Computed values

| compound | space group | system | method | molecular N2 adsorption energy (DFT, r2SCAN) [eV] |
|---|---|---|---|---|
| Sc5Sn | No. 65 | (010)-oriented surface | r2SCAN meta-GGA | -4.44 |